Calculated properties

HSEsol predicts that Mg$_{3}$Cd$_{4}$Zn$_{8}$SnSe$_{16}$ (space group P-4m2) has a unit cell volume of 804.2 Å³ and a number of formula units Z of 1.
DFT-r2SCAN predicts that CaZnOS (calcium zinc oxysulfide) (space group P6$_{3}$mc) has a unit cell volume of 138.1 Å³ and a number of formula units Z of 2.
r2SCAN+rVV10 predicts that Sc$_{2}$In$_{2}$GaN$_{5}$ (space group Immm) has a volume of the conventional unit cell of 229.1 Å³ and a number of formula units Z of 2.
DFT-PBEsol gives Fr2PdSb (space group Amm2) a conventional cell volume of 656.2 Å³ and a number of atoms in the cell of 16.
DFT-PBEsol predicts that TiRe3S4Te4 (space group R3m) has a unit cell volume (hexagonal axes) of 773.8 Å³ and a number of atoms in the cell of 36.
PBE+D3(BJ) gives ordered InP$_{0.25}$As$_{0.75}$ (space group Pm) a unit cell volume of 226.5 Å³ and a number of atoms in the cell of 8.
PET-MAD-S 1.6 (machine-learned potential) gives V$_{4}$W (space group R-3m) a unit-cell volume (hexagonal axes, Z = 3) of 211.4 Å³.
MACE-MPA-0 (machine-learned potential) predicts that Ir$_{5}$Pt (space group Cmmm) has a volume of the unit cell of 174.0 Å³, a number of atoms in the cell of 12 and a volume per atom of 14.50 Å³.
DFT-r2SCAN gives Zn$_{3}$Al (space group P4/mmm) a volume of the unit cell of 59.36 Å³, a number of formula units Z of 1 and a volume per atom of 14.84 Å³.
DFT-r2SCAN predicts that NpAsS (space group P4/nmm) has a volume of the unit cell (Z = 2) of 128.8 Å³.
DFT-PBEsol predicts that TiNb2Ge2 (space group P4/mbm) has a unit-cell volume of 160.8 Å³ and a number of atoms in the cell of 10.
DFT-r2SCAN gives Ba$_{2}$CoZnO$_{2}$Se$_{2}$ (space group P3m1) (remark: not the ground state) a unit cell volume of 181.9 Å³ and a number of atoms in the cell of 8.